According to r2SCAN, Al4GaCoZr (I4mm, No. 107) has a unit cell volume (14 atoms) of 226.9 Å³.
At the rev-vdW-DF2 level, MoTaTe4 (P-6m2) shows a unit cell volume of 156.5 Å³ and a number of atoms in the cell of 6.
According to r2SCAN+rVV10, In31AgP31I (R3m, No. 160) has a unit cell volume (hexagonal axes) of 4942 Å³, a number of atoms in the cell of 192 and a volume per atom of 25.74 Å³.
According to r2SCAN, Zn3AgSc4 (R-3m, No. 166) has a unit cell volume (hexagonal axes, 24 atoms) of 452.6 Å³ and a volume per atom of 18.86 Å³.
At the optPBE-vdW level, Rh4NbSc (F-43m, No. 216) shows a unit cell volume of 388.5 Å³, a number of formula units Z of 4 and a volume per atom of 16.19 Å³.
According to PET-MAD-S 1.6 (machine-learned potential), YLuF6 (Fm-3m) has a unit cell volume of 635.2 Å³ and a number of atoms in the cell of 32.
According to SevenNet-0 (machine-learned potential), Ni4Pt4Mn (I4/mmm, No. 139) has a unit cell volume of 239.1 Å³ and a number of formula units Z of 2.
According to MACE-MPA-0 (machine-learned potential), Zn2GeSnAs4 (I-42m) has a unit cell volume of 397.4 Å³ and a number of formula units Z of 2.
At the r2SCAN level, CeBN2 (P-1, No. 2) shows a unit cell volume of 294.2 Å³, a number of atoms in the cell of 24 and a volume per atom of 12.26 Å³.
At the r2SCAN+rVV10 level, Sn3AuNi (P21/c, No. 14) shows a unit cell volume (Z = 4) of 407.5 Å³ and a volume per atom of 20.37 Å³.
At the PBEsol level, TiCu2Au (F-43m, No. 216) shows a unit cell volume of 223.8 Å³ and a number of atoms in the cell of 16.
According to PBE, CuGaS2 (P3m1) has a unit cell volume (4 atoms) of 77.88 Å³.
At the r2SCAN level, CrWZr2B2N2 (Amm2, No. 38) shows a unit cell volume (16 atoms) of 172.3 Å³.
According to r2SCAN, cadmium cyanamide (R-3m, No. 166) has a unit cell volume (hexagonal axes) of 159.7 Å³ and a number of formula units Z of 3.
According to HSE06, Y2SiTe (R-3m) has a unit cell volume (hexagonal axes, Z = 3) of 327.8 Å³.
According to PBE, InCu2La2 (P4/mbm, No. 127) has a unit cell volume (10 atoms) of 246.1 Å³.